Calculated properties

r²SCAN+D3(BJ) predicts that C8H4As2 (P21/c, No. 14) has a unit cell volume of 413.6 Å³ and a number of atoms in the cell of 28.

GGA-PBEsol gives KLi4Rb3Te4 (Pmm2, No. 25) a unit-cell volume of 370.6 Å³, a number of atoms in the cell of 12 and a volume per atom of 30.88 Å³.

r²SCAN+rVV10 gives α-germanium(II) selenide a volume of the unit cell (8 atoms) of 189.8 Å³.

MACE-MPA-0 (machine-learned potential) gives AgAl3Na2O6 (C2/m, No. 12) a cell volume V of 247.4 Å³, a number of formula units Z of 2 and a volume per atom of 10.31 Å³.

r²SCAN predicts that GaPd (Pnma, No. 62) (remark: doubtful: it relaxed to a cell whose proportions differ from the given one's by over 8%) has a unit-cell volume (Z = 4) of 125.3 Å³.

r²SCAN gives B10BePa2 (Pbam, No. 55) a volume of the conventional unit cell of 244.4 Å³ and a number of atoms in the cell of 26.

PBE+U predicts that CoMn4O8V (P-1, No. 2) has a unit cell volume (28 atoms) of 330.7 Å³.

GGA-PBEsol gives CdGaSSb (R3m, No. 160) a cell volume (hexagonal axes) of 319.5 Å³, a number of atoms in the cell of 12 and a volume per atom of 26.62 Å³.

OFR2 gives marcasite-type nickel diselenide (Pnnm, No. 58) a cell volume V (Z = 2) of 104.9 Å³.

SOGGA gives Al2Bi3In2P (P3m1, No. 156) a unit cell volume of 249.9 Å³, a number of formula units Z of 1 and a volume per atom of 31.23 Å³.

PET-OMat-S (machine-learned potential) gives AgBiS (Pnma) a unit cell volume of 348.2 Å³ and a number of atoms in the cell of 12.

HSE predicts that AgNaS4SnZn (I-4, No. 82) has a unit-cell volume (16 atoms) of 383.6 Å³ and a volume per atom of 23.98 Å³.

GGA-PBEsol gives AsIn2P (R3m, No. 160) a unit cell volume (hexagonal axes, 12 atoms) of 326.9 Å³.

r²SCAN predicts that IrLi2Pd (Pmm2, No. 25) has a cell volume V of 53.56 Å³ and a number of atoms in the cell of 4.

r²SCAN predicts that Br6CLa3 (P-1, No. 2) has a volume of the conventional unit cell (Z = 2) of 690.2 Å³.

GGA-PBEsol predicts that orthorhombic perovskite strontium zirconium trioxide (Pnma, No. 62) has a unit cell volume of 273.4 Å³ and a number of formula units Z of 4.

GGA-PBEsol gives HfO4Sn (I41/amd, No. 141) a cell volume of 308.2 Å³, a number of formula units Z of 4 and a volume per atom of 12.84 Å³.

rev-vdW-DF2 predicts that GeMoSi (Cmmm, No. 65) has a volume of the unit cell of 176.5 Å³, a number of formula units Z of 4 and a volume per atom of 14.71 Å³.

MACE-MPA-0 (machine-learned potential) gives CdCl6CsY (P312, No. 149) a unit cell volume of 336.7 Å³ and a number of atoms in the cell of 9.

PET-OMat-S (machine-learned potential) predicts that BiCoTi (F-43m, No. 216) has a cell volume (12 atoms) of 219.5 Å³.

GGA-PBE gives elemental silicon-II a cell volume of 60.94 Å³ and a number of atoms in the cell of 4.

PET-OMAD-S (machine-learned potential) gives Ta2VB6 (R-3m) a unit cell volume (hexagonal axes) of 233.2 Å³, a number of formula units Z of 3 and a volume per atom of 8.637 Å³.

RPBE predicts that MgO2Zn (P3m1, No. 156) has a volume of the conventional unit cell (4 atoms) of 51.14 Å³.

optB86b-vdW predicts that C1b MnNiSb has a unit cell volume of 202.1 Å³, a number of formula units Z of 4 and a volume per atom of 16.84 Å³.

r²SCAN predicts that Zr3GeSi (Cmmm) has a unit cell volume of 382.1 Å³ and a number of formula units Z of 4.

GGA-PBEsol gives Hg5SeTe4 (R3m, No. 160) a unit cell volume (hexagonal axes) of 1004 Å³ and a number of formula units Z of 3.

LAK gives BaPbSn2O6 (Fm-3m) a unit cell volume (Z = 4) of 564.7 Å³.

GGA-PBE gives Li2Na2Se3Te (P3m1, No. 156) a conventional cell volume of 194.6 Å³ and a number of formula units Z of 1.

MACE-MPA-0 (machine-learned potential) gives Ca2TiRuO6 (P4/mmm) a volume of the conventional unit cell of 119.5 Å³ and a number of atoms in the cell of 10.

r²SCAN gives HgI4Pb2 (C2/m, No. 12) a volume of the unit cell of 720.8 Å³ and a number of formula units Z of 2.

PBE+D3(BJ) predicts that CdI4Pb (P3m1, No. 156) has a volume of the unit cell of 230.6 Å³ and a number of formula units Z of 1.

r²SCAN predicts that Ga8Rh4Sc3 (Fm-3m, No. 225) has a volume of the unit cell of 1882 Å³, a number of atoms in the cell of 120 and a volume per atom of 15.68 Å³.